{"compound": "orthorhombic SnCl3Br", "space_group": "Pmn2_1, no. 31", "method": "HSE06+D3(BJ)", "unit cell volume [Å³]": 323.4, "number of formula units Z": 2}
{"compound": "trigonal W2S3Se", "space_group": "P3m1, no. 156", "method": "GFN1-xTB (tight binding)", "remark": "doubtful: it relaxed to a cell whose proportions differ from the given one's by over 8%", "unit cell volume (6 atoms) [Å³]": 104.6}
{"compound": "orthorhombic Be2ZnBr6", "space_group": "C222, no. 21", "method": "SevenNet-l3i5 (machine-learned potential)", "unit cell volume [Å³]": 640.4, "number of atoms in the cell": 18, "volume per atom [Å³]": 35.58}
{"compound": "rhombohedral InGaSc5Sb7", "space_group": "R3m, no. 160", "method": "PBEsol", "unit cell volume (hexagonal axes) [Å³]": 1420, "number of atoms in the cell": 42, "volume per atom [Å³]": 33.82}
{"compound": "tetragonal NaLi2BrI2", "space_group": "I4/mmm, no. 139", "method": "PET-OMat-S (machine-learned potential)", "unit cell volume (12 atoms) [Å³]": 329.8, "volume per atom [Å³]": 27.49}
{"compound": "BiRuO3", "space_group": "R3c", "method": "PBE", "unit cell volume (hexagonal axes, 30 atoms) [Å³]": 370.6}
{"compound": "rhombohedral potassium iodate", "space_group": "R3m, no. 160", "method": "r2SCAN+D3", "unit cell volume (hexagonal axes, Z = 3) [Å³]": 260.6, "volume per atom [Å³]": 17.37}
{"compound": "NaLiSrBr4", "space_group": "Cm", "method": "r2SCAN", "unit cell volume (Z = 2) [Å³]": 440.5, "volume per atom [Å³]": 31.46}
{"compound": "monoclinic Si6CSn2Ge3", "space_group": "C2, no. 5", "method": "HISS", "unit cell volume (24 atoms) [Å³]": 486.7}
{"compound": "orthorhombic Tm3Fe4Ge4", "space_group": "Immm, no. 71", "method": "r2SCAN", "unit cell volume (Z = 2) [Å³]": 376.0}
{"compound": "cubic ScZrRuZn", "space_group": "F-43m, no. 216", "method": "r2SCAN", "unit cell volume [Å³]": 281.6, "number of atoms in the cell": 16}
{"compound": "rhombohedral NaZn4As3", "space_group": "R-3m, no. 166", "method": "r2SCAN", "unit cell volume (hexagonal axes, 24 atoms) [Å³]": 485.3}